formula; method; remark; n-type Schottky barrier [eV]; p-type Schottky barrier [eV]
Yb(100) [Fm3̄m] on CuSbS₂(100) [Pnma]; r2SCAN+rVV10 with HSE06 band edges; this method failed a lab check: a barrier's change between two metals on one substrate; 0.667; 0.973